r²SCAN predicts that sodium beryllate [P21/c] has an electron density of states mass of 0.50 m_e, an effective density of conduction states at 300 K of 8.9e+18 per cm³, a distance to the next conduction band of 1.02 eV, a hole mass of 17 m_e, a hole density of states mass of 14 m_e and an effective density of valence states at 300 K of 1.3e+21 per cm³. HSE06 predicts that CsEr2Cu3S5 [Cmcm] (remark: 4f levels left out) has a calculated least direct gap of 2.47 eV. HSE06 gives the (100) surface of AlF3 [Pm-3m] (ending in half a plane of F over AlF2, from the bulk band edges) a surface electron affinity of 3.15 eV. HSE06 predicts that gold(II) sulfate [C2/c] has a calculated band gap of 2.40 eV. RPBE against the same mixture relaxed again gives Cu11CoIn4S16 [P-4m2] (compare: mixture) an energy in RPBE above the mixture of its competing phases of 16 meV per atom. HSE06 predicts that NbTa2Ge2Si4 [C222] (remark: doubtful: it includes the strain energy of another functional's geometry) has a formation energy of -0.48 eV per atom. r2SCAN+rVV10 with HSE06 band edges gives rhombohedral Ag3AsSe3 (11-20)/tetragonal MgF2 (110) a valence offset (film less substrate) of 6.29 eV and a conduction offset (film less substrate) of -2.00 eV. r²SCAN gives Sc2MgO [R3m] a unscreened plasma energy of free electrons of 2.63 eV, a least unscreened plasma energy over polarisations of 1.42 eV, a lowest plasmon of 9.02 eV, a plasmonic quality −ε1/ε2 at 633 nm of 0.32, a sunlight absorbed by an opaque piece of 40 % and a daylight through a 10 nm film of 35 %. r2SCAN+rVV10 predicts that K2AgCeCl8 [P-1] has a mean Bader charge (K) of 0.87 e, a mean Bader charge (Ag) of 0.86 e, a mean Bader charge (Ce) of 2.20 e and a mean Bader charge (Cl) of -0.60 e. r²SCAN predicts that V3Sn [P4/mmm] has a density of states within about 0.2 eV of the Fermi level of 0.819 states/eV per atom, a mean Fermi velocity of 2.439 10⁵ m/s, a Drude plasma energy (mean over directions) of 3.364 eV, a Drude plasma energy (in the basal plane) of 3.492 eV, a Drude plasma energy (along c) of 3.093 eV and a resistivity times mean free path, ρλ (mean over directions) of 13.72 10⁻¹⁶ Ω m². r²SCAN predicts that LiCu2O2 [Pnma] has an elastic constant (C44) of 38.1 GPa, an elastic constant (C55) of 38.8 GPa and an elastic constant (C66) of 31.6 GPa. r²SCAN predicts that TiNbSn4 [I4/mcm] has a permittivity at 633 nm (ε1) of 2.1 and a permittivity at 633 nm (ε2) of 18.